Simulation summary

Compound & Symmetry & Functional & Smallest direct QP gap between same-spin bands from one-shot GW on HSE06 [eV] & CBM exchange splitting (G0W0, HSE06 starting point) [eV] & E$_g$ (G0W0/HSE06) [eV] & Exchange splitting of the valence band maximum from G0W0 on top of HSE06 [eV] \\
\hline
SrVO$_3$ & P4/mbm, no. 127 & G₀W₀@HSE06 & 1.53 & 0.00 & 1.53 & 0.00 \\